Simulation summary

compound	symmetry	theory	bulk modulus B [GPa]
monoclinic SrSc2O4	P21/m, monoclinic	GGA-PBEsol	125